We ran HSE06 on ζ-diniobium pentoxide and found that its volume of the unit cell (Z = 4) is 337.1 Å³.
We ran PET-OMAD-S (machine-learned potential) on fluorite-type lutetium dihydride in Fm-3m and found that its unit cell volume is 122.8 Å³ and its number of formula units Z is 4.
We ran rev-vdW-DF2 on AlZr4RuI4 in P-3m1 and found that its volume of the unit cell (Z = 1) is 272.8 Å³.
When Mg5Zn2O7 in C2/m is calculated with r2SCAN, the conventional cell volume is 263.7 Å³ and the number of atoms in the cell is 28.
We ran AM05 on NaAlSnTe4 in I-4 and found that its unit cell volume is 524.5 Å³, its number of formula units Z is 2 and its volume per atom is 37.46 Å³.
When Sc5Fe in C2/m is calculated with MACE-MPA-0 (machine-learned potential), the cell volume V is 260.9 Å³, the number of formula units Z is 2 and the volume per atom is 21.74 Å³.
We ran r²SCAN+U on MnIn2F5 in Pbcn and found that its cell volume is 545.3 Å³ and its number of formula units Z is 4.
We ran rev-vdW-DF2 on dizirconium silicide in R-3m and found that its unit cell volume (hexagonal axes) is 193.4 Å³ and its number of formula units Z is 3.
When Sc2ZrCuO in P4/mmm is calculated with r2SCAN, the unit cell volume is 81.50 Å³ and the number of atoms in the cell is 5.
We ran r²SCAN+rVV10 on NaTl2TaTe4 in I-42m and found that its conventional cell volume (Z = 2) is 545.4 Å³ and its volume per atom is 34.09 Å³.
We ran r²SCAN+D3(BJ) on MgSnO2 in P4mm and found that its unit cell volume (Z = 1) is 69.13 Å³.
We ran PET-OMAD-S (machine-learned potential) on K4P3Cl3 in Cm (remark: doubtful: it relaxed to a cell whose proportions differ from the given one's by over 8%) and found that its volume of the unit cell is 725.6 Å³ and its number of atoms in the cell is 20.